Computed values

compound, space group, theory, result
KLuZnS3, Cmcm, r2SCAN, hole mass (along a) 0.33 m_e; hole mass (along c) 2.5 m_e; hole mass (along b) 4.9 m_e
RuCo₂Ni₂, C2/m, optB88-vdW, density of states within about 0.4 eV of the Fermi level 1.365 states/eV per atom; spin polarisation near the Fermi level -32.92 %; largest spin moment on one atom 1.647 μB